| Compound | Space group | Theory | Remark | Result |
|---|---|---|---|---|
| Yb(BH4)2 | Fddd | HSE06 | - | calculated minimum direct band gap 2.75 eV; calculated SOC-corrected band gap 2.14 eV; calculated minimum direct band gap with spin-orbit coupling 2.14 eV |
| C16H26B2N2O8 | P1, triclinic | HSE06 | - | calculated minimum direct band gap 5.21 eV; calculated SOC-corrected band gap 5.21 eV |
| cesium strontium telluride Cs2SrTe2 | Ibam, orthorhombic | HSE06 | - | calculated minimum direct band gap 3.10 eV |
| aluminum vanadium oxide AlVO3 | P1, triclinic | HSE06 | - | calculated minimum direct band gap 2.25 eV |
| Ba2Mg3F10 | C2/m | HSE06 | - | calculated minimum direct band gap 9.50 eV |
| α-YSF | P4/nmm | GW (G0W0@r²SCAN) | - | calculated minimum direct band gap 2.95 eV; quasiparticle weight at the valence band maximum 0.79; quasiparticle weight at the conduction band minimum 0.82; calculated SOC-corrected band gap 2.91 eV; calculated minimum direct band gap with spin-orbit coupling 2.91 eV |
| radium uranium zirconium oxide Ra2UZrO6 | Fm-3m, cubic | r²SCAN+U | - | calculated minimum direct band gap 1.59 eV; calculated SOC-corrected band gap 1.37 eV |
| C12H12NaO12Sm | C2221, orthorhombic | HSE06 | 4f levels left out | calculated minimum direct band gap 3.78 eV |
| C2H5N3S2 | P21, monoclinic | r²SCAN+rVV10 | - | calculated minimum direct band gap 2.44 eV |
| sodium cerium uranium telluride Na2CeUTe4 | P2/m, monoclinic | HSE06 | - | calculated minimum direct band gap 1.33 eV |
| C18H8Cl4O2 | C2/c, monoclinic | HSE06 | - | calculated minimum direct band gap 3.91 eV; calculated SOC-corrected band gap 3.71 eV |
| YCuZnP2 | P3m1 | HSE06 | - | calculated minimum direct band gap 1.40 eV; calculated SOC-corrected band gap 0.49 eV |
| SrMoF6 | P312 | HSE06 | - | calculated minimum direct band gap 2.29 eV |
| bismuth manganese fluoride Bi2MnF8 | C2/m, monoclinic | HSE06 | - | calculated minimum direct band gap 5.09 eV; calculated SOC-corrected band gap 4.42 eV |
| MnAl2BO6 | Pnma | HSE06 | - | calculated minimum direct band gap 3.28 eV; mass density 4.13 g/cm³; decomposition energy ΔE_d (compound minus competing phases) 22 meV atom⁻¹ |
| lithium ruthenium oxide Li5RuO5 | C2/m, monoclinic | HSE06 | - | calculated minimum direct band gap 2.84 eV |